Task: estimate the r2SCAN result for amorphous W60Zr24B16 (remark: a learned potential made the glass; this method failed its lab check).
Answer: total thermal conductivity λ at T = 600 K 9.44 W/mK

Q: What does r2SCAN give for non-crystalline Mo–Al–Si (49 at.% Mo, 22 at.% Al and 29 at.% Si) (remark: a learned potential made the glass; this method failed its lab check)?
A: The total thermal conductivity λ at T = 600 K is 7.67 W/mK.

Q: What does r2SCAN give for non-crystalline W–Ta–Si (68 at.% W, 21 at.% Ta and 11 at.% Si) (remark: a learned potential made the glass; this method failed its lab check)?
A: The total thermal conductivity λ at T = 600 K is 9.81 W/mK.

Task: estimate the r2SCAN result for amorphous Zr50Si31Ti19 (remark: a learned potential made the glass; this method failed its lab check).
Answer: total thermal conductivity λ at T = 600 K 7.86 W/mK

Q: What does r2SCAN give for non-crystalline Mo–Ti–Nb–P (58 at.% Mo, 16 at.% Ti, 12 at.% Nb and 14 at.% P) (remark: a learned potential made the glass; this method failed its lab check)?
A: The total thermal conductivity λ at T = 100 K is 2.21 W/mK, the total thermal conductivity λ at T = 150 K is 3.15 W/mK, the total thermal conductivity λ at T = 200 K is 4.05 W/mK, the total thermal conductivity λ at T = 250 K is 4.93 W/mK, the total thermal conductivity λ at T = 400 K is 7.60 W/mK and the total thermal conductivity λ at T = 500 K is 9.39 W/mK.